Simulation summary

With r²SCAN, we obtain for Mg7S5SeTe in R3m, #160 a cell volume V (hexagonal axes) of 801.5 Å³ and a number of formula units Z of 3.

With r2SCAN+SOC, we obtain for Al4NSb3 in I-42m, #121 a conventional cell volume of 366.3 Å³ and a number of atoms in the cell of 16.

With r2SCAN+rVV10, we obtain for Ba4Se8SiSn in Pm, #6 a volume of the unit cell of 439.2 Å³ and a number of formula units Z of 1.

With SCAN, we obtain for Cd2SSe in P-4m2, #115 a cell volume V of 107.4 Å³, a number of atoms in the cell of 4 and a volume per atom of 26.84 Å³.

Calculations on KBiZr2O6 in Amm2 with GGA-PBEsol yield a volume of the conventional unit cell (Z = 2) of 286.7 Å³.

Calculations on Hf2SSe5Sn in P3m1, #156 with rVV10 yield a cell volume V of 232.2 Å³ and a number of atoms in the cell of 9.

Calculations on KRuSe2 in R3m with BLYP yield a volume of the conventional unit cell (hexagonal axes, Z = 3) of 299.1 Å³.

With r²SCAN, we obtain for AlMoO2 in R-3m, #166 a unit cell volume (hexagonal axes) of 131.9 Å³ and a number of atoms in the cell of 12.

With SevenNet-0 (machine-learned potential), we obtain for CoFe3Ni2 in C2/m, #12 a unit-cell volume of 135.9 Å³, a number of atoms in the cell of 12 and a volume per atom of 11.32 Å³.

With r²SCAN, we obtain for Mo2W5 in R-3m, #166 a volume of the conventional unit cell (hexagonal axes, Z = 3) of 332.7 Å³ and a volume per atom of 15.84 Å³.

Calculations on PdNi7Ge7Si in Pm with GGA-PBE yield a volume of the conventional unit cell of 222.7 Å³, a number of formula units Z of 1 and a volume per atom of 13.92 Å³.

Calculations on HfTaAl in Ima2 with MACE-MPA-0 (machine-learned potential) (remark: doubtful: it relaxed to a cell whose proportions differ from the given one's by over 8%) yield a volume of the conventional unit cell (Z = 4) of 225.3 Å³.

Calculations on Cu2GeMgSe4 in I-4, #82 with LDA yield a cell volume (Z = 2) of 346.0 Å³ and a volume per atom of 21.63 Å³.

Calculations on NbOsSb in Pnma, #62 with r²SCAN yield a volume of the conventional unit cell of 217.4 Å³, a number of atoms in the cell of 12 and a volume per atom of 18.12 Å³.

Calculations on BrFPb in P4/nmm, #129 with HSE yield a volume of the conventional unit cell of 138.9 Å³ and a number of formula units Z of 2.

With r2SCAN+U+rVV10, we obtain for Cl2Co in I-42d, #122 a unit cell volume of 290.3 Å³ and a number of formula units Z of 4.

With rev-vdW-DF2, we obtain for Bi2GeSb2SnTe8 in Pm, #6 a unit cell volume of 456.0 Å³ and a number of formula units Z of 1.

Calculations on La3Mg2P2Se2 in R-3m, #166 with r2SCAN+rVV10 yield a conventional cell volume (hexagonal axes) of 669.6 Å³, a number of formula units Z of 3 and a volume per atom of 24.80 Å³.

With GGA-PBEsol, we obtain for Ba2CoO6U in Fm-3m, #225 a conventional cell volume of 565.4 Å³, a number of formula units Z of 4 and a volume per atom of 14.13 Å³.

With GGA-PBEsol, we obtain for InWN2 in P63/mmc a cell volume (Z = 2) of 96.56 Å³.

With r²SCAN, we obtain for CO3Zr8 in C2/m, #12 a unit cell volume of 393.6 Å³ and a number of formula units Z of 2.

With r²SCAN, we obtain for Fe3Pd in Fm-3m a unit cell volume (Z = 4) of 206.1 Å³.

Calculations on LiO4RbS in F-43m, #216 with MACE-MPA-0 (machine-learned potential) yield a cell volume V (Z = 4) of 475.7 Å³.

Calculations on BaCN2 in Pnnm, #58 with r²SCAN yield a unit cell volume of 155.0 Å³, a number of atoms in the cell of 8 and a volume per atom of 19.38 Å³.

With HSE06+D3(BJ), we obtain for STe2 in Fmmm, #69 a conventional cell volume of 333.4 Å³ and a number of atoms in the cell of 12.

With r²SCAN, we obtain for BaCa2O4Sr in P4/mmm, #123 a conventional cell volume (8 atoms) of 134.9 Å³.

Calculations on AlFeMn in I4mm, #107 with PET-OMat-S (machine-learned potential) yield a unit cell volume of 69.64 Å³ and a number of atoms in the cell of 6.

Calculations on A15 Cr3Pt with GGA-PBEsol yield a volume of the unit cell of 98.33 Å³ and a number of formula units Z of 2.

Calculations on 1T-HfSe2 in P-3m1 with LDA yield a volume of the conventional unit cell of 69.90 Å³ and a number of atoms in the cell of 3.

Calculations on La2SSe2 in Pnma, #62 with HSE yield a unit cell volume (Z = 4) of 544.4 Å³.

With GGA-PBEsol, we obtain for tetragonal AgGaS2 a unit cell volume (Z = 4) of 339.8 Å³.

Calculations on Ga2PSb in I-42d, #122 with r2SCAN+rVV10 yield a unit cell volume (16 atoms) of 381.6 Å³ and a volume per atom of 23.85 Å³.